DFT results

Calculations on a substitutional iridium impurity at the platinum site in tetragonal ZnPt2MgBa (I-4m2) (1 in 10) with HSE03 yield a N(E) within ~0.4 eV of EF of 0.306 states/eV per atom.
With DFT-r2SCAN, we obtain for monoclinic ScCuSe2 (P2/m) a cell volume per atom of 20.8 Å^3/atom.
With r²SCAN+U, we obtain for trigonal Ti3NiZnMgO9 (P3) (at 600 K) a lattice thermal conductivity κL in the a direction of 3.2 W m-1 K-1, a lattice thermal conductivity along the b axis of 3.2 W m-1 K-1 and a c-axis phonon thermal conductivity kph of 3.4 W m-1 K-1.
With r²SCAN with HSE06 band edges, we obtain for a substitutional beryllium impurity at the boron site in monoclinic Ca2B6O11 (dicalcium hexaborate) (P2_1/c) (site 4e at 0.01 0.25 0.99) (remark: further charges may be stable) a zero-phonon transition energy for electron capture by the q = 0 defect of 5.32 eV, an E_rel (e⁻ capture at q = 0) of 1.40 eV, an avg. phonon energy (e⁻ capture at q = 0) of 108 meV, a Huang–Rhys factor S (lower bound, electron capture, q = 0) of 13.0, a classical ΔEb for nonradiative electron capture at charge 0 of 2.75 eV and a free-to-bound emission peak (radiative electron capture, initial q = 0) of 3.92 eV.
Calculations on electrons as charge carriers in monoclinic GaCsHP3O10 (C2) with HSE06 + SOC yield a maximum S²σ/τ at 300 K of 2.9 ×10¹⁰ W/(m K² s), a maximum S²σ/τ at 600 K of 8.0 ×10¹⁰ W/(m K² s) and a maximum S²σ/τ at 900 K of 14 ×10¹⁰ W/(m K² s).
Calculations on tetragonal MoTaFeO6 (P4_2nm) with r²SCAN+U and HSE06 yield an εs of 56.1.
With DFT-r2SCAN, we obtain for amorphous Ta56Ge33Ti11 oxide (remark: a learned potential made the glass) an εs of 13.318.
With DFT-r2SCAN, we obtain for tetragonal Pt2LaSr (P4/mmm) an interband ε2 at 3 eV of 11 and an interband ε2 at 5 eV of 7.5.
With r²SCAN+rVV10 shifted to the HSE06 gap, we obtain for RbTlAl2Br8 (R-3) a static refractive index n(0) of 1.80, an optical permittivity ε_opt of 3.24, a refractive index at 589 nm of 1.84, a long-wavelength Δn of 0.010, a birefringence at 589 nm of 0.012 and an Abbe number of 30.
Calculations on orthorhombic ordered InAs0.25P0.75 (Amm2) with AFQMC on the volume (with the RPA's size correction) yield a bulk modulus K calculated with AFQMC of 74.2 GPa, an AFQMC equilibrium volume of 25.93 Å^3/atom and an AFQMC volume correction of -1.8 %.
Calculations on hexagonal ZnNi3Ta2 (P6_3/mmc) with DFT-r2SCAN yield a volume magnetization μ0M of 0.26 T and a spin polarization at EF of 18 %.
Calculations on monoclinic ZnAg2SiS4 (Pc) with strained cells' levels (r²SCAN, without spin-orbit coupling) yield a deformation potential E_def of the valence band of 1.9 eV.
Calculations on TiIr2Ga2 (Pmmn) with DFT-r2SCAN yield a mean imaginary dielectric constant ε₂ due to interband transitions at wavelengths of 800 to 2500 nm of 27.
With r²SCAN+rVV10, we obtain for rhombohedral K2RbSbCl6 (R3) a hole eff. mass (ab plane) of 13 m_e and a hole effective mass along the c axis of 11 m_e.
Calculations on tetragonal Sr4NTe2 (I4/mmm) with r²SCAN+rVV10 yield a wavelength at the reflectance minimum of 670 nm and a reflectivity at the dip wavelength of 7 %.
Calculations on monoclinic AlZn2Sr2 (C2/m) with DFT-r2SCAN yield a NN Zn–Zn separation of 2.58 Å, a dNN(Zn–Al) of 2.67 Å and a dNN(Sr–Zn) of 3.24 Å.
With r²SCAN+rVV10, we obtain for W (111) (Pm-3n) on SnS2 (0001) (P-3m1) a shortest interfacial contact distance of 2.38 Å and a dipole potential step across the interface of -1.32 eV.
Calculations on tetragonal AlMnCu2Se4 (I-4) with DFT-r2SCAN yield a copper 3d occupation number per atom of 9.7, a DOS-weighted average of E − EF over occupied Cu 3d states of -2.00 eV, a manganese 3d occupation number per atom of 5.3, a DOS-weighted average of E − EF over occupied Mn 3d states of -3.09 eV, an aluminum 3p occupation number per atom of 1.7 and a selenium 4p occupation number per atom of 4.8.
Calculations on hexagonal Zr3InN2(0001) surface (P6_3/mmc) (terminated by In over Zr) with DFT-r2SCAN yield a work function Φ of 4.04 eV.
With r²SCAN and PBEsol+U, we obtain for monoclinic MnZn2Se3 (Cc) a maximum longitudinal piezoelectric stress coefficient of 0.04 C m⁻², a maximum longitudinal piezoelectric coefficient d33* of 0.7 pC/N, a largest shear piezoelectric modulus d of 1.3 pC/N, an absolute hydrostatic piezoelectric constant dh of 0.0 pC/N, a maximum g33 over all directions of 8.0 mV m/N and a highest thickness coupling coefficient k_t² of 0.0 %.
Calculations on hexagonal HfNi2Sb (P6_3/mmc) with DFT-r2SCAN yield a median phonon energy weighted by contribution to the resistivity at 77 K of 12 meV.
With DFT-PBEsol, we obtain for Cs2ZnO2 (I4/mmm) a calculated direct band gap of 2.123 eV.
With DFT-r2SCAN, we obtain for orthorhombic Ga3Zn2Mg3 (Cmcm) a maximum ρλ over the transport axes of 18.3 ×10⁻¹⁶ Ω m².
Calculations on orthorhombic Mo3Ta3B4 (Amm2) with DFT-r2SCAN yield a G of 206 GPa, a tensile modulus of 502 GPa, a Poisson ratio of 0.22, a volumetric mass density of 12.2 g/cm3, a K of 298 GPa and a universal anisotropy factor AU of 0.07.